Calculated properties

crystal & space group & method & result \\
\hline
NdRe$_{6}$Si$_{2}$ & No. 139 & DFT (PBEsol) & αK_T (PBEsol, 300 K) 3.43 MPa/K; magnitude of the average linear CTE at room temperature from PBEsol 5.0 ppm/K \\
erbium orthophosphate (ErPO$_{4}$) & No. 63 & DFT (PBEsol) & αK_T (PBEsol, 300 K) 2.76 MPa/K; spread in linear CTE across the three axes at room temperature from PBEsol 11.0 ppm/K \\
Hf4In3 & P6/mmm & DFT (PBEsol) & αK_T (PBEsol, 300 K) 3.36 MPa/K \\
NbOs$_{3}$ & No. 194 & DFT (PBEsol) & αK_T (PBEsol, 300 K) 7.09 MPa/K; magnitude of the average linear CTE at room temperature from PBEsol 6.8 ppm/K \\
BeSi$_{2}$As$_{2}$ & No. 119 & DFT (PBEsol) & αK_T (PBEsol, 300 K) 0.98 MPa/K; magnitude of the average linear CTE at room temperature from PBEsol 3.9 ppm/K \\
Zr3Cu4Ge2 & P-62m & DFT (PBEsol) & αK_T (PBEsol, 300 K) 4.58 MPa/K \\
Zr$_{2}$CN & No. 123 & DFT (PBEsol) & αK_T (PBEsol, 300 K) 4.48 MPa/K \\
U$_{3}$Zr$_{2}$Ir$_{15}$ & No. 123 & DFT (PBEsol) & αK_T (PBEsol, 300 K) 5.81 MPa/K \\
Ti$_{2}$WAl & No. 225 & DFT (PBEsol) & αK_T (PBEsol, 300 K) 3.47 MPa/K \\
LiHg$_{2}$Cd & No. 63 & DFT (PBEsol) & αK_T (PBEsol, 300 K) 4.85 MPa/K \\
rock-salt yttrium monosulphide & - & DFT (PBEsol) & αK_T (PBEsol, 300 K) 3.36 MPa/K; magnitude of (∂P/∂T)_V at room temperature from PBEsol 3.36 MPa/K \\
ZrNb & No. 123 & DFT (PBEsol) & αK_T (PBEsol, 300 K) 1.92 MPa/K; magnitude of (∂P/∂T)_V at room temperature from PBEsol 1.92 MPa/K \\